Calculated properties

Formula  Symmetry  Method  DOS at EF [per eV per atom]
Sc3Ir2CuAl3  P-62m  r2SCAN  0.66
Ba2SrCaCu  P4/mmm, tetragonal  r2SCAN  0.79
MgPd2Ga8  C2/m, monoclinic  r2SCAN  0.33
La2Mg4RhPt  Amm2, orthorhombic  r2SCAN  0.58
TbCd3  Cmcm, orthorhombic  r2SCAN  0.45
NbBi  Pmma, orthorhombic  r2SCAN+rVV10  0.60
YPd2ZnGa2  P-3m1, trigonal  r2SCAN  0.39
La3Co4Zn2  C2/m, monoclinic  r2SCAN  0.66
BaPdCu2Ga4  R-3m, rhombohedral  r2SCAN  0.35
Mg7Zr  P-6m2  r2SCAN  0.57
Y3Ni2Si4  C2/m, monoclinic  r2SCAN  0.43
Sc6CuP2  P-62m, hexagonal  r2SCAN  0.55